First-principles data

crystal & space group & functional & result \\
\hline
SrTiO$_3$ (strontium titanium oxide) & #160 & MACE-MPA-0 (machine-learned potential) & volume of the unit cell (hexagonal axes, 15 atoms) 185.6 Å³ \\
infinite-layer SrCuO$_2$ & - & rMS-RPBEl & volume of the unit cell 54.99 Å³; number of formula units Z 1 \\
InGa$_2$As$_3$ (indium gallium arsenide) & #156 & DFT-PBEsol & volume of the unit cell (Z = 1) 148.2 Å³; volume per atom 24.69 Å³ \\
WMo & P42/mmc & PET-OMat-S (machine-learned potential) & volume of the unit cell 129.9 Å³; number of formula units Z 4 \\